Computed values

HSE06 + spin-orbit coupling run on WCaBa2O6 in C2/m, electrons in the conduction band finished: absolute Seebeck coefficient S(T = 300 K) at doping level N = 1e+18 cm⁻³ = -590 μV K⁻¹, absolute Seebeck coefficient S(T = 300 K) at doping level N = 1e+19 cm⁻³ = -393 μV K⁻¹, absolute Seebeck coefficient S(T = 300 K) at doping level N = 1e+20 cm⁻³ = -206 μV K⁻¹, absolute Seebeck coefficient S(T = 300 K) at doping level N = 1e+21 cm⁻³ = -70 μV K⁻¹